SrBi2O6 (P-31m) / r²SCANh / theoretical highest occupied to lowest unoccupied eigenvalue gap: 2.508 eV
Al5N2P3 (Imm2) / BEEF-vdW (remark: doubtful: the gap is so narrow that the bands may be inverted) / electron effective mass: 0.23 m0
HfAu4In (C2/m) / r2SCAN / imaginary part of the interband dielectric function at 3 eV: 15 / imaginary part of the interband dielectric function at 5 eV: 7.6
trigonal InLaPt2Al2 (P-3m1, No. 164) / HSE06 / bulk elastic modulus: 108 GPa
Tb3Au3Ga8 (Immm) / r2SCAN / rigidity modulus: 42.8 GPa / Young's modulus of elasticity: 112 GPa / Poisson's ratio ν: 0.31 / mass density: 10.3 g/cc / bulk modulus B: 98.4 GPa / universal elastic anisotropy index: 0.22
cubic pyrochlore calcium pyroniobate, negative charge carriers (e⁻) / HSE06+SOC / maximum S²σ/τ at room temperature: 6.1 ×10¹⁰ W/(m K² s) / maximum S²σ/τ at 600 K: 17 ×10¹⁰ W/(m K² s) / maximum S²σ/τ at 900 K: 27 ×10¹⁰ W/(m K² s)
cubic TiTa3C4 (Pm-3m, No. 221) / r2SCAN / energy of the highest-frequency phonon mode: 90 meV
cubic niobium monoxide (Pm-3m, No. 221), single gallium impurity atom / r2SCAN (remark: it replaces Nb) / ΔH_sol at saturation: 2.15 eV / change in volume on solute incorporation: 1.3 Å³ per solute atom
LiTl2SrBr5 (Cmc21) / r²SCAN+rVV10 shifted to the HSE06 gap / direct-transition absorption onset at α = 1 × 10⁴ cm⁻¹: 4.01 eV / theoretical absorption threshold measured from the band-gap energy: 0.19 eV / direct-transition absorption onset at α = 10 × 10⁴ cm⁻¹: 4.55 eV / direct optical absorption coefficient α at λ = 589 nm: 0.00 per μm / ideal solar cell efficiency for a 0.5 μm thick absorber with direct absorption only: 0.1 %
cubic barium (Fm-3m, No. 225) / r2SCAN / crystal binding energy relative to isolated atoms: 2.00 eV atom⁻¹ / mass density: 3.40 g/cc; vs expt.: Ba (Im-3m): cohesive energy = 1.82 eV per atom (heat of atomization), density = 3.7 g/cm³
monoclinic Ti3Nb2C4 (C2/m, No. 12) / r2SCAN / E_form: -0.86 eV atom⁻¹
cubic GaSb(100) on top of cubic Ge(100) / r²SCAN+rVV10 / work of separation: 1.30 J/m2 / closest atomic contact across the interface: 2.43 Å / interface dipole: -0.235 eV
orthorhombic V6Cr5Al (Immm, No. 71) / r2SCAN / stiffness coefficient c11: 204 GPa / stiffness coefficient c12: 75.1 GPa / stiffness coefficient c13: 103 GPa / stiffness coefficient c22: 230 GPa / stiffness coefficient c23: 69.9 GPa / stiffness coefficient c33: 208 GPa
monoclinic Mg2Au2Ga3 (C2/m, No. 12) / r2SCAN / stiffness coefficient c46: -0.9 GPa
rhombohedral SrThBr6 (R-3, No. 148), biaxially strained by +1% in the (0001) plane / HSE06+BSE (remark: doubtful) / Eb^exc of the direct-exciton ground state: 1.634 eV / lowest optically allowed excitonic transition energy: 3.993 eV / refractive index at λ = 589 nm from the Bethe–Salpeter equation: 1.962
orthorhombic silica (Ibam, No. 72), negative charge carriers (e⁻) / r²SCAN+SOC / maximum S²σ/τ at room temperature: 3.0 ×10¹⁰ W/(m K² s) / maximum S²σ/τ at 600 K: 8.4 ×10¹⁰ W/(m K² s) / maximum S²σ/τ at 900 K: 15 ×10¹⁰ W/(m K² s)